Simulation summary

Formula & Symmetry & Theory & Electron effective mass for density of states calculations [m_e] & 300 K effective density of conduction-band states N$_C$ [cm⁻³] & Spacing of the two lowest CBs [eV] & Valence-band hole effective mass [m_e] & Hole DOS effective mass [m_e] & Effective density of states at the valence band edge at 300 K [cm⁻³] \\
\hline
BiCa$_2$SbO$_6$ & P2$_1$/m, No. 11 & r²SCAN & 0.63 & 1.3e+19 & 1.03 & 0.98 & 1.2 & 3.4e+19 \\